Calculated properties

compound & space group & method & result \\
\hline
MoTiLi$_2$O$_6$ & #146 & MACE-MPA-0 (machine-learned potential) & conventional cell volume (hexagonal axes) 316.4 Å³; number of formula units Z 3; volume per atom 10.55 Å³ \\
WGe$_2$ & #139 & r²SCAN & conventional cell volume (6 atoms) 90.36 Å³ \\
CaC$_2$ & #139 & PBEsol+D3(BJ) & volume of the unit cell 89.50 Å³; number of atoms in the cell 6; volume per atom 14.92 Å³ \\
Cu$_3$Co$_3$Ta$_2$ & #8 & PET-OMat-S (machine-learned potential) & volume of the unit cell 203.1 Å³; number of formula units Z 2 \\
Ga$_2$SrBr$_6$ & #84 & r²SCAN & volume of the unit cell 740.9 Å³; number of formula units Z 2 \\
AlN & Fm-3m & PET-OMAD-S (machine-learned potential) & cell volume V 66.28 Å³; number of atoms in the cell 8 \\
CdIrNaH$_6$ & #216 & r²SCAN & unit cell volume (Z = 4) 383.8 Å³; volume per atom 10.66 Å³ \\
LaKSi$_2$O$_6$ & #225 & LC-ωPBE & cell volume 387.2 Å³; number of formula units Z 4 \\
RhTaSi & #189 & r²SCAN & volume of the unit cell (Z = 3) 131.1 Å³ \\
BiOsCa$_2$O$_6$ & #148 & GGA-PBEsol & cell volume V (hexagonal axes, 30 atoms) 410.2 Å³ \\
In$_3$MnMg$_2$S$_8$ & #12 & r²SCAN & volume of the unit cell (28 atoms) 610.4 Å³; volume per atom 21.80 Å³ \\
Ni$_4$TaHf & #123 & r²SCAN & cell volume 80.22 Å³; number of formula units Z 1 \\